Simulation summary

perovskite GdNiO3 (space group Pnma) by r2SCAN+U -> mean Bader atomic volume of gadolinium 13.6 Å^3, mean Bader atomic volume of nickel 7.3 Å^3, mean Bader atomic volume of oxygen 11.1 Å^3
MgZn13 (space group Fm-3c) by r2SCAN -> mean Bader atomic volume of magnesium 10.5 Å^3, mean Bader atomic volume of zinc 15.8 Å^3
Ag2Pb5Cl12 (space group C2/m) by r2SCAN+rVV10 -> mean Bader atomic volume of silver 18.9 Å^3, mean Bader atomic volume of lead 24.3 Å^3, mean Bader atomic volume of chlorine 30.2 Å^3
Fe(CF3SO3)2·6H2O (space group P-1) by r2SCAN+U+rVV10 -> mean Bader atomic volume of iron 9.6 Å^3, mean Bader atomic volume of hydrogen 1.8 Å^3, mean Bader atomic volume of carbon 3.2 Å^3, mean Bader atomic volume of sulfur 4.9 Å^3, mean Bader atomic volume of oxygen 17.5 Å^3, mean Bader atomic volume of fluorine 15.2 Å^3
ScPt7Si2 (space group I4/mmm) by r2SCAN -> mean Bader atomic volume of scandium 9.2 Å^3, mean Bader atomic volume of platinum 18.8 Å^3, mean Bader atomic volume of silicon 7.4 Å^3
TaPd12Ga3 (space group P4/mmm) by r2SCAN -> mean Bader atomic volume of tantalum 12.6 Å^3, mean Bader atomic volume of palladium 15.7 Å^3, mean Bader atomic volume of gallium 12.2 Å^3
MgTi4Se8 (space group R-3m) by r2SCAN -> mean Bader atomic volume of magnesium 6.1 Å^3, mean Bader atomic volume of titanium 9.9 Å^3, mean Bader atomic volume of selenium 30.7 Å^3
CsSc2Br6 (space group C2/m) by r2SCAN+rVV10 -> mean Bader atomic volume of cesium 39.2 Å^3, mean Bader atomic volume of scandium 11.3 Å^3, mean Bader atomic volume of bromine 38.5 Å^3
RbCrO3Cl (space group P21/c) by r2SCAN -> mean Bader atomic volume of rubidium 25.9 Å^3, mean Bader atomic volume of chromium 7.8 Å^3, mean Bader atomic volume of chlorine 34.3 Å^3, mean Bader atomic volume of oxygen 18.1 Å^3
Ba6Sb2NSe (space group P21/c) by r2SCAN+rVV10 -> mean Bader atomic volume of barium 32.4 Å^3, mean Bader atomic volume of antimony 61.0 Å^3, mean Bader atomic volume of nitrogen 21.4 Å^3, mean Bader atomic volume of selenium 40.6 Å^3
Mg2In6Ga (space group C2/m) by r2SCAN -> mean Bader atomic volume of magnesium 8.7 Å^3, mean Bader atomic volume of indium 28.9 Å^3, mean Bader atomic volume of gallium 28.3 Å^3
Fr2AuAs (space group Cmcm) by r2SCAN+rVV10 -> mean Bader atomic volume of francium 41.0 Å^3, mean Bader atomic volume of gold 32.0 Å^3, mean Bader atomic volume of arsenic 35.5 Å^3
C10H6F2N4 (space group P-1) by r2SCAN+rVV10 -> mean Bader atomic volume of carbon 8.4 Å^3, mean Bader atomic volume of hydrogen 5.3 Å^3, mean Bader atomic volume of nitrogen 17.3 Å^3, mean Bader atomic volume of fluorine 15.1 Å^3
ZrVO4 (space group P2/c) by r2SCAN+U -> mean Bader atomic volume of zirconium 9.7 Å^3, mean Bader atomic volume of vanadium 7.1 Å^3, mean Bader atomic volume of oxygen 11.4 Å^3
C12H9Cl4NO2 (space group P-1) by r2SCAN+rVV10 -> mean Bader atomic volume of carbon 8.2 Å^3, mean Bader atomic volume of hydrogen 6.7 Å^3, mean Bader atomic volume of oxygen 18.0 Å^3, mean Bader atomic volume of nitrogen 11.0 Å^3, mean Bader atomic volume of chlorine 27.4 Å^3
Y11Pd4Al9 (space group Cmmm) by r2SCAN -> mean Bader atomic volume of yttrium 17.0 Å^3, mean Bader atomic volume of palladium 26.4 Å^3, mean Bader atomic volume of aluminum 27.8 Å^3